Computed values

Compound	Space group	Case	Functional	Result
AgSnSb	P3m1	+0.5% biaxial strain in the (0001) plane	vdW-DF2	volume 30 Å^3/atom
MnW₃(PO₄)₆	R3, No. 146	-	r²SCAN+U	in-plane electron effective mass m*_ab 3.5 m0; m_e* along c 2.9 m0